DFT results

Q: What does r²SCAN give for the Y2Ni2In (110) surface [Cmmm, no. 65] (terminated by Y over Ni)?
A: The isotropic part of the surface stress tensor (positive for tension) is 1.5 N/m.

Q: What does r²SCAN give for the LiMg4Os2H13 (0001) surface [P6_3/mmc, no. 194] (terminated by MgH3 over Os)?
A: The isotropic part of the surface stress tensor (positive for tension) is 0.7 N/m.